crystal, space group, case, method, result, experimental value
CsSbSe2, "P21/c, No. 14", on the r2SCAN+rVV10 structure, CAM-B3LYP, calculated minimum direct energy gap 4.64 eV, -
Ta5As4, "I4/m, No. 87", -, r2SCAN, G-modulus 80 GPa; E 200 GPa, -
Mn(CO3)(SO4), "P21/m, No. 11", -, HSE06, largest magnitude of the magnetisation integrated over one Mn-centred atomic sphere 2.81 μ_B; largest magnitude of the magnetisation integrated over one O-centred atomic sphere 0.11 μ_B, -
Ag2Ga2TeS3, "C2, No. 5", "(001) slab, top layer S, then Ga, from the bulk band edges", HSE06, surface electron affinity χ 4.5 eV, -
Hf3ZrO8, "I-42m, No. 121", 3d5/2 core orbital of zirconium, HSE06, binding energy with respect to the top of the valence band 177.98 eV, -
CaBiMnO5, "P21/c, No. 14", -, r2SCAN+U, electron density-of-states effective mass 2.0 m_e; CB effective density of states at 300 K 7e+19 cm⁻³; gap to the next-higher conduction band in the same spin channel 0.00 eV; separation between the spin-up and spin-down conduction band minima 0.82 eV; mh* 3.8 m_e; valence band DOS mass 3.4 m_e, -
Heusler Co2HfAl, -, -, r2SCAN, magnetization M 0.0 μB per atom, saturation moment per atom = 0.203 μB (at 4.2 or 5 K)
CaNi4GeP2, "P4/mmm, No. 123", -, r2SCAN, density of states at the Fermi level 0.55 per eV per atom, -
Mn2FeRhSi, "P21, No. 4", -, r2SCAN, ΔEf -0.4 eV/atom, -
SbAs3S4Te2, Cm, -, PET-MAD-S 1.6 (machine-learned potential), lowest zone-center optical phonon frequency (negative if imaginary) 23.82 1/cm, -
NiIrTeO6, "P-31c, No. 163", -, r2SCAN+U, magnetization M 0.1 μB per atom, -
Li4CuZnSi2, "P-4m2, No. 115", -, r2SCAN, crystallographic density Dx 3.45 g/cm^3; energy above the lowest-energy combination of other phases 0 meV per atom; E_coh per atom 2.93 eV/atom; N(EF) 0.19 per eV per atom, -